PBEsol predicts that tetragonal BaVMnP2 (I-4m2, #119) (remark: doubtful) has a cell volume of 186.5 Å³, a number of formula units Z of 2 and a volume per atom of 18.65 Å³. PET-OMAD-S (machine-learned potential) gives orthorhombic La2PtSn3 (Imm2, #44) a cell volume (Z = 2) of 329.4 Å³ and a volume per atom of 27.45 Å³.